Computed values

compound, symmetry, theory, result
orthorhombic Ba₂YInTe₅, Cmc2₁, r2SCAN+rVV10 and r2SCAN, mean energy of the longitudinal polar phonons 17 meV
monoclinic Tl₃SmSc₂Te₆, C2/m, r2SCAN+rVV10, formation energy per atom -1.13 eV atom⁻¹